DFT results

Mg2ZrAu3 [P4/mmm] | r²SCAN | bandgap calculated with spin–orbit coupling (SOC): 0.00 eV
AuSn$_{2}$Sb(11-20) surface [R-3m], film thickness 6.3 Å | PET-OMat-S (machine-learned potential) | surface energy γ: 0.5 J m-2
InPS$_{4}$ [I-4] | HSE06, on the structure from HSEsol, of the electrons alone, at long wavelengths | index of refraction calculated with HSE06: 2.230 | HSE06 birefringence: 0.043; vs lab value: refractive index 2.4253 (at 508.6 nm, in the basal plane)
Y2Ir3Ge [P63/mmc] | r²SCAN | Fermi-level DOS including spin-orbit effects: 0.61 per eV per atom
4H-SiC, missing carbon atom complexed with hydrogen in an interstitial position | HSE06 | complex binding energy for ($\mathrm{v_{C}}$-$\mathrm{H_{i}}$)$^{•••}$ formed from $\mathrm{v_{C}}^{••}$ + $\mathrm{H_{i}}^{•}$ (positive means attraction): 0.83 eV | complex binding energy for ($\mathrm{v_{C}}$-$\mathrm{H_{i}}$)$^{•}$ formed from $\mathrm{v_{C}}^{×}$ + $\mathrm{H_{i}}^{•}$ (positive means attraction): 2.61 eV | complex binding energy for ($\mathrm{v_{C}}$-$\mathrm{H_{i}}$)$^{×}$ formed from $\mathrm{v_{C}}^{•}$ + $\mathrm{H_{i}}$′ (positive means attraction): 2.45 eV | complex binding energy for ($\mathrm{v_{C}}$-$\mathrm{H_{i}}$)′ formed from $\mathrm{v_{C}}^{×}$ + $\mathrm{H_{i}}$′ (positive means attraction): 1.54 eV
YScS$_{3}$ [Pnma] | r²SCAN | maximum phonon frequency: 396 cm⁻¹ | highest LO phonon frequency at Γ: 396 cm⁻¹ | average phonon frequency ⟨ω⟩: 209 cm⁻¹ | Debye temperature from the mean phonon frequency: 401 K | width of the widest forbidden frequency range between phonon bands: 0 cm⁻¹ | ZPE: 38.9 meV/atom
AlGeTe3 [P-31m] | r²SCAN+rVV10 | root-mean-square displacement of Al along one axis at 298 K: 0.124 angstrom | root-mean-square displacement of Ge along one axis at 298 K: 0.113 angstrom | root-mean-square displacement of Te along one axis at 298 K: 0.114 angstrom
L1₁-ordered PtCu | optPBE-vdW | mean atomic volume: 14 Å³ per atom
NbBSe [R-3m] | HSE06 (remark: doubtful: it includes the strain energy of another functional's geometry) | formation enthalpy: -1.0 eV per atom
Na$_{6}$CuF$_{8}$ [I4/mmm] | r²SCAN+U | convex hull distance ΔE$_{hull}$: 12 meV/atom | mass density: 3.06 g/cm³
ordered Cs$_{0.5}$Rb$_{0.5}$CuS [P2$_{1}$/m] | r²SCAN+rVV10 | elastic tensor component C$_{44}$: 10.7 GPa | elastic tensor component C$_{55}$: 5.9 GPa | elastic tensor component C$_{66}$: 5.4 GPa | elastic tensor component C$_{15}$: 5.4 GPa | elastic tensor component C$_{25}$: 1.2 GPa | elastic tensor component C$_{35}$: 0.3 GPa
Cs2CuAmBr6 [Fm-3m] | r²SCAN+rVV10 | absorption cross section per unit volume of a small sphere in water from 400 to 700 nm: 0.78 μm²/μm³ | absorption cross section per unit volume of a small sphere in water from 700 to 1350 nm: 1.1 μm²/μm³
PuMgAsN [R-3m] | r²SCAN | bandgap calculated with spin–orbit coupling (SOC): 0.00 eV
LaInS$_{3}$ [Pnma] | HSE06+SOC | intrinsic conductivity per unit relaxation time (σ/τ) at T = 900 K: 0.00018 ×10¹⁸ per Ω m s
V$_{5}$Ru$_{4}$Ir [P4/mmm] | r²SCAN | m(Ir): -0.10 μB
PrBiSe$_{3}$ [Cmcm] | PET-OMat-S (machine-learned potential) | formation enthalpy: -1.1 eV per atom
SrCoPdGe$_{2}$ [I-4m2] | r²SCAN | ħω_p: 3.22 eV | rms band velocity at the Fermi level: 4.53 ×10⁵ m/s | bulk resistivity × electron mean free path: 22.4 ×10⁻¹⁶ Ω m² | plasma frequency along the direction where it is lowest: 3.05 eV | highest plasma frequency ω$_{p}$ in any direction: 3.30 eV | resistivity × MFP along the best axis: 21.1 ×10⁻¹⁶ Ω m²
Na$_{2}$Ga$_{2}$OSe$_{3}$ [C2] | r²SCAN+D4 | lowest zone-centre optic mode frequency (negative when imaginary): 65.19 cm⁻¹ | ⟨ε$_{∞}$⟩: 4.734 | polarization-averaged long-wavelength refractive index: 2.176
HfMo$_{3}$S$_{6}$Te$_{2}$ [P3m1] | vdW-DF3-opt2 | mean atomic volume: 20 Å³ per atom
HfZrNi$_{2}$Au [Cmmm], +2% biaxial strain parallel to (001) | BEEF-vdW | mean atomic volume: 17 Å³ per atom
PdTi$_{5}$Si$_{12}$O$_{36}$ [C2] | r²SCANh | bandgap calculated with spin–orbit coupling (SOC): 3.22 eV | mass density: 3.37 g/cm³ | formation energy ΔE$_{cp}$ relative to the most competing phases: 46 meV/atom
Ti$_{3}$IrO [Cmcm] | r²SCAN | mean atomic volume: 13 Å³ per atom
CsNaPdAs2 [Cmcm] | r²SCAN+rVV10 | convex hull distance ΔE$_{hull}$: 1 meV/atom | cohesive energy: 3.10 eV per atom | mass density: 5.14 g/cm³
Ti$_{5}$Se$_{4}$(100) [I4/m] grown on BaS(100) [Fm-3m] | r²SCAN+rVV10 (remark: this method failed a lab check: work of separation) | work of separation: 0.342 J m-2
Na2CN2 [C2/m] | GAM | calculated band gap: 2.9 eV
Zr5AlSn2 [I4/mcm] | r²SCAN | total m$_{s}$ (with SOC): 0.73 μB per formula unit
Ga2SeTe2 [Cc] | r²SCAN | lowest zone-centre optic mode frequency (negative when imaginary): 42.05 cm⁻¹ | ⟨ε$_{∞}$⟩: 7.975 | polarization-averaged long-wavelength refractive index: 2.824
Y2ZnAl [Imm2] | HSE06 (remark: doubtful: it includes the strain energy of another functional's geometry) | energy difference ΔE with respect to the Fm-3m phase: 98.68 meV/atom
LiTlMoF6 [P312] | PET-OMat-S (machine-learned potential) | incompressibility: 26 GPa
amorphous Sn$_{0.8}$In$_{0.14}$Si$_{0.06}$O$_{1.93}$ | r²SCAN+rVV10 (remark: a learned potential made the glass) | phonon heat capacity C$_{v}$(100 K) in the harmonic approximation: 0.160 J/g·K | phonon heat capacity C$_{v}$(150 K) in the harmonic approximation: 0.238 J/g·K | phonon heat capacity C$_{v}$(200 K) in the harmonic approximation: 0.299 J/g·K | phonon heat capacity C$_{v}$(250 K) in the harmonic approximation: 0.346 J/g·K | phonon heat capacity C$_{v}$(300 K) in the harmonic approximation: 0.380 J/g·K | phonon heat capacity C$_{v}$(400 K) in the harmonic approximation: 0.425 J/g·K
Ca$_{3}$Al$_{3}$SbSi$_{2}$O$_{14}$ [P321], T = 600 K | r²SCAN | intragranular κ$_{lat}$ along the a axis (grain size 100 nm): 1.5 W/(m K) | single-grain lattice thermal conductivity κ$_{l}$ (b axis, 100 nm grain): 1.5 W/(m K) | κ$_{L}$ along c in a single 100 nm grain: 1.6 W/(m K)
zircon-type TmPO$_{4}$ | r²SCAN | r.m.s. amplitude of thermal vibration of Tm along the c-axis at T = 298 K: 0.051 angstrom | root mean square atomic displacement (Tm, ⊥ c, 298 K): 0.062 angstrom | r.m.s. amplitude of thermal vibration of P along the c-axis at T = 298 K: 0.048 angstrom | root mean square atomic displacement (P, ⊥ c, 298 K): 0.061 angstrom | r.m.s. amplitude of thermal vibration of O along the c-axis at T = 298 K: 0.067 angstrom | root mean square atomic displacement (O, ⊥ c, 298 K): 0.083 angstrom